crystal & space group & theory & result \\
\hline
Na2As2Se5 & C2/m, no. 12 & r²SCAN+rVV10 & unit-cell volume (18 atoms) 470.0 Å³ \\
Cs2Rb2Li2BiSb & Pm, no. 6 & DFT-r2SCAN & unit cell volume 339.4 Å³; number of formula units Z 1; volume per atom 42.42 Å³ \\